At the DFT-r2SCAN level, Tm(SeO3)Cl [Pnma] shows an electron effective mass along b of 1.7 m_0, a me*[100] of 9.1 m_0 and an effective mass of electrons along the crystallographic c axis of 10 m_0.

According to DFT-r2SCAN, Si₂BP [I4̄2d] (at a temperature of 300 K) has a phonon frequency below which 50% of the heat is carried of 128 cm^-1 and a phonon frequency below which 90% of the heat is carried of 254 cm^-1.

At the DFT-r2SCAN level, SnNb2O6 [R3m] (remark: signs depend on the cell's orientation) shows a piezoelectric constant e15 of -2.79 C/m², a piezoelectric constant e22 of -0.30 C/m², a piezoelectric constant e31 of 0.27 C/m² and a piezoelectric constant e33 of -3.73 C/m².

According to r²SCAN+U, Cu₃Cr₄(PO₄)₆ [P1̄] has an E_f of -2.2 eV/atom.

According to DFT-r2SCAN, PbOsF₆ [P1̄] has a density-of-states mass of conduction electrons of 18 m_0, a Nc at 300 K of 1.9e+21 cm^-3, an energy distance to the next-lowest conduction band with the same spin orientation of 0.00 eV, a mh* of 14 m_0, a hole density-of-states effective mass of 12 m_0 and a hole effective density of states (Nv) at 300 K of 1.1e+21 cm^-3.

According to DFT-r2SCAN, Ho₂Fe₁₇C₃ [R3̄m] has a magnetic moment at the holmium sites with 4f moments omitted of -0.11 μB and a magnetic moment at the carbon sites with 4f moments omitted of -0.13 μB.

At the r²SCAN+rVV10 level, C₁₄H₁₃NO₂ [P1̄] shows a principal EFG component Vzz at the N site of -8.41 ×10²¹ V/m², an electric field gradient asymmetry η at the nitrogen nucleus of 0.41, an absolute value of eQV_zz/h at the nitrogen nucleus of 4.16 MHz and a N NQR frequency ν_NQR (highest line) of 3.54 MHz.

At the r²SCAN+U level, V₅W₃O₂₀ [P1] shows an E_f of -2.3 eV/atom.

At the MACE-MPA-0 (machine-learned potential) level, Au₂MnRhS₄ [P2/c] (2/2 superlattice) shows a cell volume per atom of 19 A^3/atom.

According to r²SCAN+U, La₄Mn₃TiO₁₂ [P1̄] has a cell volume per atom of 13 A^3/atom.

According to r²SCAN+rVV10, the ML phosphorene/Ta(100) interface (remark: the sheet didn't stay whole) has an unrelaxed W_sep of 5.546 J m-2, a height of the monolayer above the substrate surface of 1.805 angstrom, a contact work function of 3.950 eV and a VL shift on addition of the two-dimensional layer of 0.582 eV.

At the TM level, CuMoFe₂Pt₄ [P4/mmm] ((001)-plane biaxial strain: -0.75%) shows a theoretical bandgap energy of 0.0 eV.

According to DFT-r2SCAN, TaCo₂Al₅ [I4/mmm] has a theoretical bandgap energy of 0.0 eV.

According to DFT-r2SCAN, La₂Cu₆P₃ [P6̄2m] has a mean La Bader volume of 20.5 Å³, a mean Cu Bader volume of 13.5 Å³ and a mean P Bader volume of 19.5 Å³.

According to PET-OMat-S (machine-learned potential), BaCrNiAs₂ [I4̄m2] ((100)-plane biaxial strain: +2.4%) has a lowest optical phonon frequency at Γ (imaginary shown as negative) of 73.79 cm^-1.

According to r²SCAN+rVV10, hexagonal C(0001) on cubic AcH₂(111) has a W_sep of 0.802 J m-2, a shortest interatomic distance across the interface of 2.94 angstrom and a work function difference (film minus the substrate) of 1.78 eV.

According to r²SCAN with spin–orbit coupling, electrons as charge carriers in Cu₂MgSiSe₃S [Cm] has a maximum power factor divided by relaxation time at 300 K of 3.1 ×10¹⁰ W/(m K² s), a maximum power factor divided by relaxation time at 600 K of 13 ×10¹⁰ W/(m K² s) and a maximum power factor divided by relaxation time at 900 K of 32 ×10¹⁰ W/(m K² s).

According to r²SCAN+rVV10 with HSE06 band edges, the point defect Ni_Al in AgHg₂AlTe₄ [I4̄2m] (at the chemical potential limit most favorable to the defect) has a defect formation energy at the valence band maximum (q = -3) of 4.22 eV.

According to r²SCAN+D3(BJ), Bi₃InS₆ [R3m] has a unit-cell edge length a of 3.957 angstrom, a cell length c of 55.51 angstrom, a D_calc of 6.182 g cm⁻³ and a mean nearest-neighbour (NN) spacing of 2.717 angstrom.

According to DFT-r2SCAN, Ti₃ON [R3c] has an absolute value of eQV_zz/h at the oxygen nucleus of 0.816 MHz, an O NQR frequency ν_NQR (highest line) of 0.245 MHz, a principal EFG component Vzz at the N site of -0.79 ×10²¹ V/m², an electric field gradient asymmetry η at the nitrogen nucleus of 0.00, an absolute value of eQV_zz/h at the nitrogen nucleus of 0.391 MHz and a N NQR frequency ν_NQR (highest line) of 0.293 MHz.

According to r²SCAN with HSE06 band edges, the point defect Hᵢ in Cu₂ScGaO₄ [P3̄m1] (at the chemical potential limit most favorable to the defect) has a defect formation energy at the valence band maximum (q = 0) of 1.71 eV and a defect formation energy at the valence band maximum (q = -1) of 3.96 eV.

At the DFT-r2SCAN level, CaPtInSn [Amm2] shows an unscreened free-carrier plasma energy ħω_p of 4.23 eV, an unscreened plasma energy (minimum over polarisation directions) of 3.71 eV, a lowest plasmon energy ħω_pl of 12.38 eV, a −ε′/ε″ (633 nm) of 0.04, a solar-weighted absorptance of an optically thick sample of 43 % and a VLT (10 nm film) of 26 %.

According to SG4, In₄As₂PSb [I4̄] has a lowest optical phonon frequency at Γ (imaginary shown as negative) of 43.42 cm^-1.

According to r²SCAN+rVV10, Cr(110) on SrO-terminated SrTiO₃(001) (cubic perovskite structure) has an interfacial spacing d of 2.34 angstrom.